MACE-MPA-0 (machine-learned potential) gives tetragonal CaFeNP (space group #129) a volume of the unit cell (8 atoms) of 105.2 Å³.

SevenNet-l3i5 (machine-learned potential) predicts that rhombohedral Li2NbS6Sb (space group #148) has a unit cell volume (hexagonal axes, Z = 3) of 604.3 Å³.

revTPSS gives tetragonal IrRu (space group #129) a conventional cell volume of 55.13 Å³, a number of formula units Z of 2 and a volume per atom of 13.78 Å³.

PET-OMat-S (machine-learned potential) gives cubic CoNiRuTi (space group #216) a unit cell volume (16 atoms) of 206.2 Å³ and a volume per atom of 12.89 Å³.

rVV10 predicts that ZrTi2SSe5 (space group P3m1) has a volume of the unit cell of 208.7 Å³ and a number of atoms in the cell of 9.

r²SCAN predicts that tetragonal GaMnSi (space group #129) has a cell volume (Z = 2) of 84.30 Å³ and a volume per atom of 14.05 Å³.

PET-MAD-S 1.6 (machine-learned potential) predicts that rhombohedral C5GeSi4 (space group #160) has a unit cell volume (hexagonal axes) of 319.9 Å³, a number of formula units Z of 3 and a volume per atom of 10.66 Å³.

r²SCAN gives CsHf3Bi4Sb (space group P3m1) a unit cell volume (9 atoms) of 305.0 Å³ and a volume per atom of 33.89 Å³.

PET-OMAD-S (machine-learned potential) gives rhombohedral HfNb (space group #166) a unit cell volume (hexagonal axes, Z = 3) of 118.0 Å³.

r²SCAN gives Ni9Bi (space group P-3) a conventional cell volume (20 atoms) of 260.2 Å³.

HSE predicts that MnFeNi4Ga2 (space group P4/mmm) (remark: doubtful: it relaxed to a cell whose proportions differ from the given one's by over 8%) has a cell volume V (8 atoms) of 97.44 Å³.

GGA-PBEsol gives LiScN2F2 (space group P21/c) a cell volume of 138.4 Å³ and a number of atoms in the cell of 12.

r²SCAN predicts that monoclinic AlCu2Pt8 (space group #12) has a cell volume (Z = 2) of 319.2 Å³ and a volume per atom of 14.51 Å³.

r2SCAN+U+rVV10 gives RbVBr3 (space group P63/mmc) a conventional cell volume of 295.7 Å³, a number of atoms in the cell of 10 and a volume per atom of 29.57 Å³.

PET-OMat-S (machine-learned potential) gives tetragonal AsGa3P2 (space group #119) a cell volume V (12 atoms) of 261.6 Å³ and a volume per atom of 21.80 Å³.

GGA-PBE gives tetragonal Al3LaPt (space group #107) a unit cell volume of 206.2 Å³, a number of atoms in the cell of 10 and a volume per atom of 20.62 Å³.